r2SCAN+rVV10 and r2SCAN predicts that AgCu₂NbSe₄ (P-42m) (remark: signs depend on the cell's orientation) has a piezo constant e14 of -0.07 C/m² and a piezo constant e36 of -0.10 C/m².